Calculated properties

r2SCAN+rVV10 run on PRbSe₃ (space group P3₁21) finished: conventional cell volume (Z = 6) = 892.2 Å³, volume per atom = 29.74 Å³
vdW-DF2 run on AsPtSr (space group P-6m2) finished: volume of the unit cell (Z = 1) = 78.33 Å³, volume per atom = 26.11 Å³
revPBE+D3 run on hexagonal close-packed Y finished: unit cell volume = 62.64 Å³, number of atoms in the cell = 2
hybrid DFT (HSE06) run on NiSi₄TiW₂ (space group Pm) finished: volume of the conventional unit cell = 108.5 Å³, number of atoms in the cell = 8, volume per atom = 13.57 Å³